ZrSnO4 (Cmmm) by r²SCAN → magnetization M 0.00 μB per atom
Pt2S3 (platinum sulfide) (R-3m), neutral V_Pt (3-fold site), Pt-rich case, periodic cell with 40 atoms by rev-vdW-DF2 (remark: doubtful: it includes the strain energy of another functional's geometry) → E_f 2.27 eV
Hf2SiAs3 (P-4m2) by r²SCAN → atomic volume 18.1 Å^3/atom
ScMgHf (P4/nmm) by r²SCAN → per-atom electron population of the occupied Sc(3d) states 2.0, centre of gravity of the occupied Sc 3d states with respect to the Fermi energy -0.97 eV, per-atom electron population of the occupied Hf(5d) states 3.1, centre of gravity of the occupied Hf 5d states with respect to the Fermi energy -1.34 eV
amorphous 80.2Ta2O5·19.8SrO by r²SCAN+rVV10 (remark: a learned potential made the glass) → mass density (ρ) 7.310 g/cc, Young's modulus (Y) 89.0 GPa, average cation coordination 5.87, average distance between bonded atoms 2.048 Å, formation energy per atom (E_form) -3.08 eV atom⁻¹
YRuRhSi2 (yttrium ruthenium rhodium silicide) (I-4m2) by r²SCAN → elastic stiffness C11 300 GPa, elastic stiffness C12 125 GPa, elastic stiffness C13 93.7 GPa, elastic stiffness C33 263 GPa, elastic stiffness C44 93.4 GPa, elastic stiffness C66 138 GPa
Sr2ScGaSe5 (strontium scandium gallium selenide) (Cmc21), at a temperature of 600 K by r²SCAN+rVV10 → third- to second-order force ratio F3/F2 in percent at classical thermal displacements 28, percentage of the inverse lifetime of heat-carrying phonons due to four-phonon collisions 14, coherence contribution to lattice thermal conductivity in percent 21
Hf-Zr compound Hf5Zr (P-62m) by r²SCAN → CIELAB lightness L* 81, CIELAB a* (+ red, − green) -3, b* value 0.00, CIELAB chroma 3
Sc-Mg-Co compound ScMgCo4 (F-43m) by r²SCAN → saturation magnetization 0.81 T, spin polarization of the density of states at the Fermi level -62 %
Sn2GeF8 (C2/m), p-type transport by r²SCAN with spin–orbit coupling → S at carrier concentration 1e+18 cm⁻³ and T = 900 K 806 uV/K, S at carrier concentration 1e+19 cm⁻³ and T = 900 K 608 uV/K, S at carrier concentration 1e+20 cm⁻³ and T = 900 K 409 uV/K, S at carrier concentration 1e+21 cm⁻³ and T = 900 K 207 uV/K
alpha-Sn (Fd-3m), at 600 K by r²SCAN → third- to second-order force ratio F3/F2 in percent at classical thermal displacements 25, percentage of the inverse lifetime of heat-carrying phonons due to four-phonon collisions 31, coherence contribution to lattice thermal conductivity in percent 1
Y-Pd-Zn compound Y2PdZn (P4/mmm) by r²SCAN → Im ε_inter at ħω = 0.5 eV 56, Im ε_inter at ħω = 0.75 eV 46, Im ε_inter at ħω = 1 eV 31, Im ε_inter at ħω = 1.25 eV 24, Im ε_inter at ħω = 1.5 eV 15, Im ε_inter at ħω = 2 eV 8.9